Simulation summary

compound, symmetry, case, theory, remark, result
Nb3W3Ga2, R32, +1.5% biaxial strain in the (11-20) plane, CHGNet 0.3.0 (machine-learned potential), -, V/N 16.9 Å³ per atom
AsCl3FRb, P1, -, TASK, doubtful, hole conductivity effective mass (directional harmonic mean) 3.235 mₑ
amorphous Si90Y10 oxide, -, -, r2SCAN+rVV10, a learned potential made the glass; the cells have voids, ρ 2.53 g/cm³
Au3Ge4PdY2, P-4m2, -, r2SCAN, -, formation energy from the elements -0.57 eV/atom
F4InTl3, Pmn21, -, r2SCAN+rVV10, -, formation energy from the elements -1.90 eV/atom
Pt2GeSi2, P-1, "neutral Si vacancy (5-fold site), 30-atom cell", r2SCAN, -, mean outward relaxation of the nearest neighbours around the defect -0.125 Å; displacement d_max of the most displaced host atom 1.242 Å
CsF5PdZn, Imma, -, r2SCAN, -, V/N 16.4 Å³ per atom
glassy Si0.56N0.44 (mass density 2.608 g cm⁻³), -, -, r2SCAN+rVV10, a learned potential made the glass, average Born effective charge of N -2.88 e; average Born effective charge of Si 2.26 e
Al5As5InP, Pmm2, -, PBEsol, -, frequency of the lowest Γ-point optical mode (negative values denote imaginary frequencies) 49.40 cm⁻¹; mean κ_lat (T = 300 K) 24.74 W/(m K); average κL at 300 K (isotopically pure) 24.76 W/(m K)
LuMoNa2O8P, Ibca, -, r2SCAN shifted to the HSE06 gap, -, energy at which direct absorption first reaches 1 per micrometre 5.76 eV; theoretical offset of the absorption onset above the band gap 0.05 eV; energy at which direct absorption first reaches 10 per micrometre 6.04 eV; α_direct at λ = 589 nm 0.00 per μm; limiting efficiency of a 0.5-micrometre-thick solar cell based on the direct absorption spectrum 0.0 %
Ca2YAl9, R-3m, -, r2SCAN, -, real part of the dielectric constant at a wavelength of 633 nm -11; imaginary part of the dielectric function at 633 nm 28
Cs2CeSnSe4, P2/m, -, r2SCAN+rVV10 shifted to the HSE06 gap, -, "n (λ = 589 nm, E nearly ⊥ bc) 2.61; n (λ = 589 nm, E at 8° to c) 2.70; refractive index at 589 nm for light polarized along b 3.11"
C25H28O4, P1, -, r2SCAN+rVV10, -, theoretical direct gap Eg^dir 3.47 eV
GeMg2O4, Imma, "oxygen vacancy (VO), site 8i at 0.22 0.25 0.0, in the growth that favours it most", r2SCAN with HSE06 band edges, -, formation energy in the +2 charge state with the Fermi level at the valence band maximum -3.30 eV; formation energy in the +1 charge state with the Fermi level at the valence band maximum -0.22 eV; formation energy in the 0 charge state with the Fermi level at the valence band maximum 2.96 eV; formation energy in the -1 charge state with the Fermi level at the valence band maximum 7.93 eV; formation energy in the -2 charge state with the Fermi level at the valence band maximum 13.18 eV
Al4CdP4Se, R3m, -, r2SCAN, -, "frequency of the lowest Γ-point optical mode (negative values denote imaginary frequencies) 41.87 cm⁻¹; mean κ_lat (T = 300 K) 16.92 W/(m K); κL (⊥ c, 300 K) 22.85 W/(m K); average κL at 300 K (isotopically pure) 17.25 W/(m K)"
Pu3S8Tl4Zr, R-3m, -, r2SCAN+rVV10, -, average volume of thallium atoms by Bader partitioning 29.6 Å³; average volume of plutonium atoms by Bader partitioning 20.7 Å³; average volume of zirconium atoms by Bader partitioning 13.2 Å³; average volume of sulfur atoms by Bader partitioning 27.5 Å³